{"formula": "PH4I", "sg": "P4/nmm, #129", "case": "nanosheet, 1 ML", "xc": "vdW-DF-C09", "cleavage energy [J/m^2]": 0.7}
{"formula": "HgGa2SiAs4", "sg": "I-42m, #121", "case": "temperature: 300, grain: 50", "xc": "r2SCAN+rVV10", "κL along the highest-κ direction at 300 K (r2SCAN, BTE) [W m⁻¹ K⁻¹]": 7.56, "Tr(κL)/3 of the isotopically pure material at 300 K (BTE, r2SCAN functional) [W m⁻¹ K⁻¹]": 7.26, "four-phonon (4ph) share of scattering among the phonons responsible for heat transport at 300 K from the Peierls–Boltzmann equation in r2SCAN [%]": 17.2, "phonon MFP at 50% of cumulative κL at 300 K from the Boltzmann transport equation with r2SCAN [nm]": 63.3, "κph,a (300 K, r2SCAN BTE) [W m⁻¹ K⁻¹]": 7.56, "b-axis lattice thermal conductivity at 300 K from the Boltzmann transport equation with r2SCAN [W m⁻¹ K⁻¹]": 7.56}
{"formula": "zircon-type NdVO4", "xc": "r2SCAN", "K/G": 2.98, "longitudinal sound velocity vL [km s⁻¹]": 6.11, "vt [km s⁻¹]": 2.94, "average sound velocity [km s⁻¹]": 3.31, "Debye temperature [K]": 404, "κL,min [W m⁻¹ K⁻¹]": 1.1}
{"formula": "Na2Be2Si3O9", "sg": "Pnma", "xc": "r2SCAN", "K/G": 1.52, "longitudinal sound velocity vL [km s⁻¹]": 7.36, "vt [km s⁻¹]": 4.36, "average sound velocity [km s⁻¹]": 4.82, "Debye temperature [K]": 631, "κL,min [W m⁻¹ K⁻¹]": 1.7}
{"formula": "AgAlSe0.75S1.25", "sg": "I-42d, #122", "case": "configurationally random alloy", "xc": "r2SCAN", "volume per atom [A^3/atom]": 22}
{"formula": "SmCoGe", "sg": "Pnma, #62", "xc": "r2SCAN", "average QTAIM atomic volume of Sm [Å^3]": 18.5, "average QTAIM atomic volume of Co [Å^3]": 15.6, "average QTAIM atomic volume of Ge [Å^3]": 21.5}
{"formula": "BaIrSb2", "sg": "R-3m, #166", "xc": "r2SCAN+rVV10", "calculated E_gap [eV]": 0.0}
{"formula": "ZrTiSi2O8", "sg": "C222, #21", "xc": "r2SCAN", "lowest ω_opt(Γ) (< 0 if imaginary) [cm-1]": 122.7, "κl,avg (300 K) [W m⁻¹ K⁻¹]": 5.509, "orientation-averaged phonon thermal conductivity at 300 K for isotopically pure material [W m⁻¹ K⁻¹]": 5.523}
{"formula": "PtSnO4", "sg": "P2/m", "xc": "r2SCAN", "electron effective mass along a direction 2° from [101] [m_e]": 0.28, "electron effective mass along a direction 3° from [10−1] [m_e]": 0.63, "electron m* (∥ b) [m_e]": 0.64}
{"formula": "Ni3Si", "sg": "Pmmn, #59", "xc": "r2SCAN", "volume per atom [A^3/atom]": 10}
{"formula": "AgCoPO4", "sg": "P-1", "xc": "r2SCAN+U", "K/G": 2.70, "longitudinal sound velocity vL [km s⁻¹]": 5.09, "vt [km s⁻¹]": 2.53, "average sound velocity [km s⁻¹]": 2.84, "Debye temperature [K]": 373, "κL,min [W m⁻¹ K⁻¹]": 1.1}
{"formula": "CoCu47Sn16", "sg": "Cm", "xc": "r2SCAN", "volume per atom [A^3/atom]": 14}
{"formula": "NbAgIn2", "sg": "P4/mmm", "xc": "r2SCAN", "Drude plasma frequency [eV]": 4.12, "rms band velocity at the Fermi level [×10⁵ m/s]": 7.14, "product of electrical resistivity ρ and carrier mean free path λ [×10⁻¹⁶ Ω m²]": 22.7, "minimum unscreened plasma frequency [eV]": 4.05, "largest intraband plasma frequency [eV]": 4.25, "resistivity–mean free path product along the best axis [×10⁻¹⁶ Ω m²]": 21.9}
{"formula": "CuNbS3", "sg": "Pnma, #62", "xc": "r2SCAN", "elastic constant C11 [GPa]": 66.0, "elastic constant C12 [GPa]": 31.7, "elastic constant C13 [GPa]": 30.5, "elastic constant C22 [GPa]": 146, "elastic constant C23 [GPa]": 21.3, "elastic constant C33 [GPa]": 62.0}
{"formula": "Ge4SeS3", "sg": "P-1, #2", "case": "temperature: 300, mass of: Se, mass: 32.1", "xc": "Boltzmann equation in r2SCAN+D4, with Se's mass set to 32.1", "share of κ_lat due to interband phonon tunnelling at 300 K (r2SCAN, Boltzmann equation, mass substitution on one element) [%]": 5.00, "four-phonon contribution to the total scattering rate of heat-carrying phonons at 300 K with one element's mass modified (BTE, r2SCAN) [%]": 11.0, "phonon mean free path at 50% cumulative lattice thermal conductivity at 300 K (BTE, r2SCAN, one element's mass changed) [nm]": 26.4, "κL along a at 300 K (BTE, r2SCAN, one element's mass modified) [W m⁻¹ K⁻¹]": 5.45, "b-axis lattice thermal conductivity at 300 K (BTE, r2SCAN) with the atomic mass of one element changed [W m⁻¹ K⁻¹]": 5.44, "phonon thermal conductivity in the c direction at 300 K from the BTE with r2SCAN force constants and one element assigned a different mass [W m⁻¹ K⁻¹]": 2.08}
{"formula": "C4H14GaN", "sg": "Pnma, #62", "xc": "r2SCAN+rVV10", "effective mass of holes in the b direction [m_e]": 8.1, "hole mass parallel to the c-axis [m_e]": 12, "a-axis hole mass mh,a [m_e]": 32}
{"formula": "HgCd2Te3", "sg": "Cmc2_1, #36", "case": "Li-for-Cd substitution", "xc": "r2SCAN+rVV10 with HSE06 band edges", "(-1/0) acceptor level above the valence band [eV]": 0.04, "(-1/0) acceptor level below the conduction band [eV]": 1.02}
{"formula": "CaLaFeSnO6", "sg": "Pc, #7", "xc": "r2SCAN+U", "separation of the two highest valence bands in the VBM spin channel [eV]": 0.00}
{"formula": "CuAuGa2", "sg": "Imm2, #44", "xc": "r2SCAN", "reflectance dip wavelength [nm]": 670, "reflectivity at the bottom of the spectral dip [%]": 65}
{"formula": "Sr3In(BO3)3", "sg": "R-3", "case": "at 300 K", "xc": "r2SCAN", "force from third-order IFCs as % of that from second-order IFCs at classical thermal displacements": 13, "four-phonon scattering as a percentage of all scattering of heat-carrying phonons": 11, "100 × κC/(κP + κC)": 24}
{"formula": "EuB6", "sg": "Pm-3m, #221", "xc": "PBEsol", "near-Fermi-level density of states (DOS, window half-width ≈ 0.2 eV) [states/eV per atom]": 0.855, "spin polarization near EF [%]": 94.24, "G_Hill [GPa]": 106.2, "isotropic Young's modulus in the Voigt–Reuss–Hill (VRH) scheme [GPa]": 260.9, "C11 [GPa]": 455.6, "C12 [GPa]": 12.61, "experimental value": "C11 = 415 GPa (single crystal, 200 K, ultrasonic), C12 = 42 GPa (single crystal, 200 K, ultrasonic)"}
{"formula": "MgGa2SnAs4", "sg": "I-42m, #121", "case": "Sn vacancy, optimal growth conditions for forming the defect", "xc": "r2SCAN+rVV10 with HSE06 band edges", "remark": "further charges may be stable", "defect formation energy at mid-gap [eV]": 2.73}
{"formula": "SrRh3Si2", "sg": "P6/mmm, #191", "xc": "r2SCAN", "Vzz(Si) [×10²¹ V/m²]": -2.75, "EFG asymmetry parameter η at the Si site": 0.00}
{"formula": "K3LaU2S6", "sg": "C2/m, #12", "xc": "r2SCAN+rVV10", "convex hull distance ΔE_hull [meV atom⁻¹]": 2, "energy of cohesion [eV/atom]": 5.04, "crystallographic density Dx [g/cm3]": 4.64, "SOC-corrected formation energy [eV/atom]": -1.901}